crystal & space group & functional & average volume per atom [A^3/atom] \\
\hline
AlPo & P63/mmc & r2SCAN+rVV10 & 33.7 \\
MgMnN$_2$ & R$\bar{3}$m & r2SCAN+rVV10 & 9.0 \\